At the r²SCAN level, MoPdPt (space group Pmmn) shows an Im ε_inter at ħω = 0.5 eV of 44, an Im ε_inter at ħω = 0.75 eV of 48, an Im ε_inter at ħω = 1 eV of 56, an Im ε_inter at ħω = 1.25 eV of 43, an Im ε_inter at ħω = 1.5 eV of 37 and an Im ε_inter at ħω = 2 eV of 35.

According to r²SCAN, Pd7MnP2 (space group I4/mmm, #139) has an Im ε_inter at ħω = 0.5 eV of 49, an Im ε_inter at ħω = 0.75 eV of 29, an Im ε_inter at ħω = 1 eV of 26, an Im ε_inter at ħω = 1.25 eV of 26, an Im ε_inter at ħω = 1.5 eV of 23 and an Im ε_inter at ħω = 2 eV of 20.

At the r²SCAN level, Ag2Pd6BP (space group R-3, #148) shows an Im ε_inter at ħω = 0.5 eV of 52, an Im ε_inter at ħω = 0.75 eV of 36, an Im ε_inter at ħω = 1 eV of 27, an Im ε_inter at ħω = 1.25 eV of 24, an Im ε_inter at ħω = 1.5 eV of 24 and an Im ε_inter at ħω = 2 eV of 20.

According to r²SCAN, Pd3Pt2Al (space group Cmmm) has an Im ε_inter at ħω = 0.5 eV of 100, an Im ε_inter at ħω = 0.75 eV of 67, an Im ε_inter at ħω = 1 eV of 51, an Im ε_inter at ħω = 1.25 eV of 40, an Im ε_inter at ħω = 1.5 eV of 31 and an Im ε_inter at ħω = 2 eV of 20.

According to r²SCAN, Y6AsP3Se2 (space group C2/m, #12) has an Im ε_inter at ħω = 0.5 eV of 4.8, an Im ε_inter at ħω = 0.75 eV of 1.3, an Im ε_inter at ħω = 1 eV of 0.77, an Im ε_inter at ħω = 1.25 eV of 0.97, an Im ε_inter at ħω = 1.5 eV of 0.95 and an Im ε_inter at ħω = 2 eV of 3.3.

At the r²SCAN level, HfTiRh2 (space group Fm-3m) shows an Im ε_inter at ħω = 3 eV of 12 and an Im ε_inter at ħω = 5 eV of 13.

According to r²SCAN, In3Pt2NiY3 (space group P-62m, #189) has an Im ε_inter at ħω = 0.5 eV of 32, an Im ε_inter at ħω = 0.75 eV of 25, an Im ε_inter at ħω = 1 eV of 20, an Im ε_inter at ħω = 1.25 eV of 29, an Im ε_inter at ħω = 1.5 eV of 24 and an Im ε_inter at ħω = 2 eV of 20.

At the r²SCAN level, SnGa (space group Pmmn, #59) shows an Im ε_inter at ħω = 3 eV of 11 and an Im ε_inter at ħω = 5 eV of 2.2.

At the r²SCAN level, Ga5Sc4Y (space group P4/mmm, #123) shows an Im ε_inter at ħω = 0.5 eV of 18, an Im ε_inter at ħω = 0.75 eV of 19, an Im ε_inter at ħω = 1 eV of 30, an Im ε_inter at ħω = 1.25 eV of 41, an Im ε_inter at ħω = 1.5 eV of 36 and an Im ε_inter at ħω = 2 eV of 26.

At the r²SCAN level, SnIr2Hf2 (space group P4/mbm, #127) shows an Im ε_inter at ħω = 0.5 eV of 43, an Im ε_inter at ħω = 0.75 eV of 71, an Im ε_inter at ħω = 1 eV of 47, an Im ε_inter at ħω = 1.25 eV of 48, an Im ε_inter at ħω = 1.5 eV of 38 and an Im ε_inter at ħω = 2 eV of 18.

At the r²SCAN level, La3Pd7Ga4 (space group C2/m) shows an Im ε_inter at ħω = 0.5 eV of 69, an Im ε_inter at ħω = 0.75 eV of 50, an Im ε_inter at ħω = 1 eV of 38, an Im ε_inter at ħω = 1.25 eV of 27, an Im ε_inter at ħω = 1.5 eV of 22 and an Im ε_inter at ħω = 2 eV of 16.

According to r²SCAN, CdAu3 (space group I4/mmm, #139) has an Im ε_inter at ħω = 3 eV of 7.9 and an Im ε_inter at ħω = 5 eV of 3.9.

According to r²SCAN, Ga6Zn12Au (space group R-3, #148) has an Im ε_inter at ħω = 3 eV of 12 and an Im ε_inter at ħω = 5 eV of 2.9.

At the r²SCAN level, Ru5NbHf4 (space group P4/mmm, #123) shows an Im ε_inter at ħω = 0.5 eV of 44, an Im ε_inter at ħω = 0.75 eV of 49, an Im ε_inter at ħω = 1 eV of 32, an Im ε_inter at ħω = 1.25 eV of 24, an Im ε_inter at ħω = 1.5 eV of 21 and an Im ε_inter at ħω = 2 eV of 24.

At the r²SCAN level, Y8As3S4 (space group C2/m, #12) shows an Im ε_inter at ħω = 0.5 eV of 45, an Im ε_inter at ħω = 0.75 eV of 39, an Im ε_inter at ħω = 1 eV of 21, an Im ε_inter at ħω = 1.25 eV of 15, an Im ε_inter at ħω = 1.5 eV of 9.8 and an Im ε_inter at ħω = 2 eV of 4.2.

According to r²SCAN, GaCoMg (space group Pmmm, #47) has an Im ε_inter at ħω = 3 eV of 12 and an Im ε_inter at ħω = 5 eV of 7.2.

According to r²SCAN, CuErSi (space group P63/mmc, #194) has an Im ε_inter at ħω = 0.5 eV of 6.4, an Im ε_inter at ħω = 0.75 eV of 12, an Im ε_inter at ħω = 1 eV of 64, an Im ε_inter at ħω = 1.25 eV of 37, an Im ε_inter at ħω = 1.5 eV of 24 and an Im ε_inter at ħω = 2 eV of 15.

At the r²SCAN level, SnPd15Y4 (space group P4/mmm, #123) shows an Im ε_inter at ħω = 3 eV of 19 and an Im ε_inter at ħω = 5 eV of 10.

At the r²SCAN level, BiPd5Mg (space group P4/mmm, #123) shows an Im ε_inter at ħω = 0.5 eV of 26, an Im ε_inter at ħω = 0.75 eV of 29, an Im ε_inter at ħω = 1 eV of 53, an Im ε_inter at ħω = 1.25 eV of 34, an Im ε_inter at ħω = 1.5 eV of 32 and an Im ε_inter at ħω = 2 eV of 22.

According to r²SCAN, SnIn5Y2 (space group Pbam, #55) has an Im ε_inter at ħω = 0.5 eV of 110, an Im ε_inter at ħω = 0.75 eV of 42, an Im ε_inter at ħω = 1 eV of 34, an Im ε_inter at ħω = 1.25 eV of 30, an Im ε_inter at ħω = 1.5 eV of 32 and an Im ε_inter at ħω = 2 eV of 25.

At the r²SCAN level, Cd7Th6 (space group Pbam, #55) shows an Im ε_inter at ħω = 3 eV of 8.1 and an Im ε_inter at ħω = 5 eV of 7.0.

According to r²SCAN, GaNi5B (space group P4/mmm, #123) has an Im ε_inter at ħω = 0.5 eV of 70, an Im ε_inter at ħω = 0.75 eV of 49, an Im ε_inter at ħω = 1 eV of 43, an Im ε_inter at ħω = 1.25 eV of 31, an Im ε_inter at ħω = 1.5 eV of 29 and an Im ε_inter at ħω = 2 eV of 26.

According to r²SCAN, AgIrLa2C (space group P4/mmm, #123) has an Im ε_inter at ħω = 0.5 eV of 22, an Im ε_inter at ħω = 0.75 eV of 26, an Im ε_inter at ħω = 1 eV of 20, an Im ε_inter at ħω = 1.25 eV of 16, an Im ε_inter at ħω = 1.5 eV of 21 and an Im ε_inter at ħω = 2 eV of 14.

At the r²SCAN level, NiRh3 (space group I4/mmm) shows an Im ε_inter at ħω = 3 eV of 16 and an Im ε_inter at ħω = 5 eV of 4.6.

At the r²SCAN level, Ga12CrDy4 (space group Im-3m, #229) shows an Im ε_inter at ħω = 3 eV of 19 and an Im ε_inter at ħω = 5 eV of 8.1.

According to r²SCAN, ZnPtLaGe2 (space group I-4m2, #119) has an Im ε_inter at ħω = 3 eV of 16 and an Im ε_inter at ħω = 5 eV of 10.

According to r²SCAN, Zn3Y2Ba (space group P4/mmm, #123) has an Im ε_inter at ħω = 0.5 eV of 68, an Im ε_inter at ħω = 0.75 eV of 32, an Im ε_inter at ħω = 1 eV of 21, an Im ε_inter at ħω = 1.25 eV of 20, an Im ε_inter at ħω = 1.5 eV of 17 and an Im ε_inter at ħω = 2 eV of 17.

According to r²SCAN, Pd4TiSc (space group Cmcm, #63) has an Im ε_inter at ħω = 3 eV of 21 and an Im ε_inter at ħω = 5 eV of 9.0.

At the r²SCAN level, Pt2NiSc (space group I4/mmm, #139) shows an Im ε_inter at ħω = 0.5 eV of 31, an Im ε_inter at ħω = 0.75 eV of 26, an Im ε_inter at ħω = 1 eV of 25, an Im ε_inter at ħω = 1.25 eV of 27, an Im ε_inter at ħω = 1.5 eV of 29 and an Im ε_inter at ħω = 2 eV of 23.

At the r²SCAN+rVV10 level, La4AsTeSe2 (space group P2/m) shows an Im ε_inter at ħω = 0.5 eV of 44, an Im ε_inter at ħω = 0.75 eV of 14, an Im ε_inter at ħω = 1 eV of 5.3, an Im ε_inter at ħω = 1.25 eV of 2.6, an Im ε_inter at ħω = 1.5 eV of 1.9 and an Im ε_inter at ħω = 2 eV of 2.0.

According to r²SCAN, ZnPd3 (space group I4/mmm, #139) has an Im ε_inter at ħω = 0.5 eV of 67, an Im ε_inter at ħω = 0.75 eV of 38, an Im ε_inter at ħω = 1 eV of 32, an Im ε_inter at ħω = 1.25 eV of 29, an Im ε_inter at ħω = 1.5 eV of 27 and an Im ε_inter at ħω = 2 eV of 23.

According to r²SCAN, TaGa2 (space group I41/amd) has an Im ε_inter at ħω = 0.5 eV of 26, an Im ε_inter at ħω = 0.75 eV of 22, an Im ε_inter at ħω = 1 eV of 30, an Im ε_inter at ħω = 1.25 eV of 36, an Im ε_inter at ħω = 1.5 eV of 36 and an Im ε_inter at ħω = 2 eV of 27.